Simulation summary

Q: What does r2SCAN give for CdCrPuO6 (P-31c, No. 163)?
A: The electron density of states mass is 11 m_e, the effective density of conduction states at 300 K is 8.9e+20 per cm³, the distance to the next conduction band of its spin is 0.00 eV, the distance to the conduction bottom of the other spin is 0.50 eV, the hole mass is 2.8 m_e and the hole density of states mass is 2.9 m_e.

Q: What does r2SCAN give for Y4GaCBi (Cmcm)?
A: The energy of formation is -0.7 eV/atom.

Task: estimate the r2SCAN result for SrNiSeO6 (P312, No. 149) (P = 4 GPa) (remark: without LO-TO splitting).
Answer: top optical phonon 742 cm-1

Q: What does r2SCAN with HSE06 band edges give for the point defect Hg_i in HgBeSe2 (I-42d, No. 122) (under the most favorable growth conditions for the defect) (remark: further charges may be stable)?
A: The formation energy with Fermi level at valence band top (charge +2) is 0.11 eV, the formation energy with Fermi level at valence band top (charge 0) is 3.13 eV, the formation energy with Fermi level at valence band top (charge -1) is 5.30 eV and the formation energy with Fermi level at valence band top (charge -2) is 7.34 eV.